DFT results

Compound & Functional & Migration barrier of copper [eV] \\
\hline
10 nm of TiN with Σ5(210) boundaries lined with Si and S & PBE & 1.18 \\